{"compound": "Ni4In7Sb", "space_group": "R3m", "method": "SevenNet-0 (machine-learned potential)", "unit cell volume (hexagonal axes) [Å³]": 721.1, "number of atoms in the cell": 36}
{"compound": "BaYAgTe₃", "space_group": "Cmcm, No. 63", "method": "rMS-RPBEl", "unit cell volume [Å³]": 798.8, "number of atoms in the cell": 24}
{"compound": "YCu4Ga8", "space_group": "I4/mmm", "method": "r2SCAN meta-GGA", "unit cell volume [Å³]": 396.2, "number of atoms in the cell": 26}
{"compound": "FeCoB", "space_group": "Cm, No. 8", "method": "DFT (PBE)", "unit cell volume (Z = 8) [Å³]": 212.7, "volume per atom [Å³]": 8.862}
{"compound": "iridium monoboride (IrB)", "space_group": "I4₁md, No. 109", "method": "HSE06 hybrid DFT", "unit cell volume (Z = 4) [Å³]": 83.63}
{"compound": "Ti₂TaRh₆Pt₃", "space_group": "Pmm2, No. 25", "method": "DFT-LDA", "unit cell volume (Z = 1) [Å³]": 167.0, "volume per atom [Å³]": 13.92}
{"compound": "La₁₀OSe₁₄", "space_group": "I4₁/acd, No. 142", "method": "RPBE", "unit cell volume (Z = 8) [Å³]": 5602, "volume per atom [Å³]": 28.01}
{"compound": "Ba₃Dy₂P₄S₁₆", "space_group": "Pbcn, No. 60", "method": "vdW-DF-cx", "unit cell volume [Å³]": 2413, "number of atoms in the cell": 100, "volume per atom [Å³]": 24.13}
{"compound": "La₂ScGe₂", "space_group": "P4/mbm, No. 127", "method": "r2SCAN meta-GGA", "unit cell volume [Å³]": 262.6, "number of atoms in the cell": 10}
{"compound": "Mn₂RuC₆N₆", "space_group": "P3̄1m, No. 162", "method": "DFT (PBEsol)", "remark": "not the ground state", "unit cell volume [Å³]": 206.2, "number of atoms in the cell": 15}
{"compound": "CoAs", "space_group": "Pnma", "method": "r2SCAN meta-GGA", "unit cell volume (8 atoms) [Å³]": 104.7}
{"compound": "Ca₂CoFe₂N₃", "space_group": "Fddd, No. 70", "method": "r2SCAN meta-GGA", "unit cell volume [Å³]": 1792, "number of formula units Z": 16}
{"compound": "Nb₆Pd₇", "space_group": "R3̄m, No. 166", "method": "DFT (PBEsol)", "unit cell volume (hexagonal axes) [Å³]": 624.9, "number of formula units Z": 3, "volume per atom [Å³]": 16.02}
{"compound": "Ga₃AlAsSbP₂", "space_group": "Pmm2, No. 25", "method": "PET-MAD-S 1.6 (machine-learned potential)", "unit cell volume [Å³]": 183.2, "number of atoms in the cell": 8}
{"compound": "wurtzite GaP", "space_group": "P63mc", "method": "DFT (PBE)", "unit cell volume (4 atoms) [Å³]": 83.37}
{"compound": "NiAgSb4", "space_group": "P21/c", "method": "r2SCAN meta-GGA", "unit cell volume [Å³]": 276.5, "number of formula units Z": 2, "volume per atom [Å³]": 23.04}